Calculated properties

Q: What does PBE give for Bi2Si2O7 (P-1)?
A: The magnetic moment is 0.00 μB per formula unit.

Q: What does HSE06 give for K3As (P6/mmm)?
A: The magnetic moment is 0.00 μB per formula unit.

Task: estimate the r2SCAN result for tetragonal SrSnO3.
Answer: magnetic moment 0.00 μB per formula unit

Q: What does r2SCAN give for h-YInO3?
A: The magnetic moment is 0.00 μB per formula unit.

Q: What does r2SCAN give for SrGeO4H2 (I-42d)?
A: The magnetic moment is 0.00 μB per formula unit.

Q: What does r²SCAN+rVV10 give for Cs3Na(O2)4 (I-42m)?
A: The magnetic moment is 0.00 μB per formula unit.

Task: estimate the vdW-DF2 result for CoNiCu (P3m1) (remark: other calculations of this phase find no net moment).
Answer: magnetic moment 2.23 μB per formula unit

Q: What does r2SCAN give for Li3BaCd2P3 (R3m)?
A: The magnetic moment is 0.00 μB per formula unit.

Q: What does PBE give for NiAs-type FeTe (remark: other calculations of this phase find no net moment)?
A: The magnetic moment is 1.88 μB per formula unit.

Task: estimate the PBEsol result for Gd3AlO (P-4m2).
Answer: magnetic moment 0.00 μB per formula unit

Q: What does r²SCAN+U give for CaV5O7 (P21/c)?
A: The magnetic moment is 0.00 μB per formula unit.

Q: What does PBEsol give for CuSnO2 (P63/mmc) (remark: another spin order may be lower)?
A: The magnetic moment is 1.13 μB per formula unit.